Calculations on Ag2ZnSiTe4 (I-42m) with r2SCAN+rVV10 yield a mean Bader basin volume (Ag) of 24.7 Å³, a mean Bader basin volume (Zn) of 17.6 Å³, a mean Bader basin volume (Si) of 16.9 Å³ and a mean Bader basin volume (Te) of 37.9 Å³.
With r2SCAN meta-GGA, we obtain for Ti3Pd7 (C2/m) a mean Bader basin volume (Ti) of 9.8 Å³ and a mean Bader basin volume (Pd) of 17.1 Å³.
Calculations on RbK2Gd(PO4)2 (P-3m1) with r2SCAN meta-GGA yield a mean Bader basin volume (Rb) of 26.1 Å³, a mean Bader basin volume (K) of 18.8 Å³, a mean Bader basin volume (Gd) of 14.4 Å³, a mean Bader basin volume (P) of 2.8 Å³ and a mean Bader basin volume (O) of 16.8 Å³.
Calculations on PdSiTe4 (Cmc21) with r2SCAN+rVV10 yield a mean Bader basin volume (Pd) of 19.1 Å³, a mean Bader basin volume (Si) of 16.6 Å³ and a mean Bader basin volume (Te) of 33.2 Å³.